Computed values

Task: estimate the r²SCAN result for rhombohedral Ga4Ir2Co in R-3m.
Answer: resistivity times mean free path along worst axis 23.5 ×10⁻¹⁶ Ω m² and spin polarisation of current -1 %

Q: What does r²SCAN give for orthorhombic AlIrZr in Amm2?
A: The resistivity times mean free path along worst axis is 21.9 ×10⁻¹⁶ Ω m².

Q: What does r²SCAN give for monoclinic Zr2Hf2N3 in C2/m?
A: The resistivity times mean free path along worst axis is 20.0 ×10⁻¹⁶ Ω m².

Q: What does r²SCAN give for Ti5Mn4Au in P4/mmm?
A: The resistivity times mean free path along worst axis is 15.9 ×10⁻¹⁶ Ω m² and the spin polarisation of current is 0.0 %.

Q: What does r²SCAN give for orthorhombic Mg6Y5Ca in Immm?
A: The resistivity times mean free path along worst axis is 22.6 ×10⁻¹⁶ Ω m² and the spin polarisation of current is 1 %.

Task: estimate the r²SCAN result for orthorhombic Pd2La2Ge in Immm.
Answer: resistivity times mean free path along worst axis 47.0 ×10⁻¹⁶ Ω m²

Q: What does r²SCAN give for Sc4MgPd5 in P4/mmm?
A: The resistivity times mean free path along worst axis is 12.8 ×10⁻¹⁶ Ω m².

Q: What does r²SCAN give for rhombohedral Hf4ScC3N2 in R-3m?
A: The resistivity times mean free path along worst axis is 34.4 ×10⁻¹⁶ Ω m².

Q: What does r²SCAN give for orthorhombic Al5Au5Ba2 in Amm2?
A: The resistivity times mean free path along worst axis is 33.1 ×10⁻¹⁶ Ω m².

Task: estimate the r²SCAN result for rhombohedral Sc3MgY3S8 in R-3m.
Answer: resistivity times mean free path along worst axis 22.5 ×10⁻¹⁶ Ω m²

Task: estimate the r²SCAN result for tetragonal ZnTiZrHf in P4mm.
Answer: resistivity times mean free path along worst axis 21.7 ×10⁻¹⁶ Ω m²

Task: estimate the r²SCAN result for monoclinic Sc5Se2 in C2/c.
Answer: resistivity times mean free path along worst axis 40.1 ×10⁻¹⁶ Ω m²

Q: What does r²SCAN give for tetragonal Zn2PtTi2 in I4/mmm?
A: The resistivity times mean free path along worst axis is 13.0 ×10⁻¹⁶ Ω m².

Q: What does r2SCAN+rVV10 give for monoclinic Ni3Ta4S16 in C2/m?
A: The resistivity times mean free path along worst axis is 620 ×10⁻¹⁶ Ω m².

Task: estimate the r2SCAN+rVV10 result for monoclinic TaCr2Te6 in C2/m.
Answer: resistivity times mean free path along worst axis 81.2 ×10⁻¹⁶ Ω m² and spin polarisation of current -12 %

Q: What does r²SCAN give for monoclinic PtNi3Cr in C2/m?
A: The resistivity times mean free path along worst axis is 19.4 ×10⁻¹⁶ Ω m² and the spin polarisation of current is 20 %.